Calculated properties

* tetragonal VCuAl in #129: r2SCAN+SOC conventional cell volume (6 atoms) 79.32 Å³, volume per atom 13.22 Å³
* hcp Re in #194: r2SCAN meta-GGA unit cell volume 29.40 Å³, number of atoms in the cell 2, volume per atom 14.70 Å³
* cubic Pd$_3$PtCu$_4$ in #229: DFT (PBEsol) volume of the conventional unit cell (Z = 2) 208.5 Å³
* NbNi3 in Pm-3m: AM05 conventional cell volume (4 atoms) 48.20 Å³, volume per atom 12.05 Å³
* RuNbO4 in P21/c: r2SCAN meta-GGA volume of the conventional unit cell 262.1 Å³, number of atoms in the cell 24, volume per atom 10.92 Å³
* tetragonal Fr$_2$NbSeCl$_5$ in #107: r2SCAN meta-GGA volume of the unit cell 605.4 Å³, number of formula units Z 2, volume per atom 33.63 Å³
* Sn3SbAs in R3m: r2SCAN+rVV10 volume of the conventional unit cell (hexagonal axes) 407.6 Å³, number of atoms in the cell 15
* rhombohedral ZrMoN$_2$ in #166: DFT (PBE) volume of the conventional unit cell (hexagonal axes, Z = 3) 132.8 Å³
* trigonal YAl$_6$BN$_8$ in #156: r2SCAN meta-GGA unit cell volume (Z = 1) 171.2 Å³, volume per atom 10.70 Å³
* hexagonal K$_3$YSi$_2$O$_7$ in #194: r2SCAN meta-GGA cell volume V (Z = 2) 407.2 Å³
* cubic TiNiCo$_4$ in #216: DFT (PBEsol) unit cell volume 273.5 Å³, number of formula units Z 4
* tetragonal SrPd$_2$Tl$_2$ in #139: r2SCAN meta-GGA cell volume (10 atoms) 252.2 Å³, volume per atom 25.22 Å³
* orthorhombic Ta$_2$WCo$_5$ in #47: PET-OMat-S (machine-learned potential) conventional cell volume 103.2 Å³, number of atoms in the cell 8
* tetragonal Ca$_2$ScTaO$_6$ in #123: SevenNet-0 (machine-learned potential) unit cell volume 131.8 Å³, number of atoms in the cell 10
* tetragonal Zr$_3$Al$_2$ in #136: r2SCAN meta-GGA volume of the unit cell 409.4 Å³, number of atoms in the cell 20
* triclinic SnSi$_2$S$_5$O in #1: PBE+D3 unit cell volume (Z = 1) 200.5 Å³